formula & space group & theory & remark & result \\
\hline
a-Al$_{2}$O$_{3}$/IrSb interface & - & r2SCAN with HSE06 band edges & a learned potential made the glass; doubtful & Φ$_{Bp}$ 3.75 eV \\
Ag$_{2}$Sb & C2/m, #12 & r²SCAN & - & NN Ag–Sb separation 2.89 angstrom; d$_{NN}$(Ag–Ag) 2.90 angstrom \\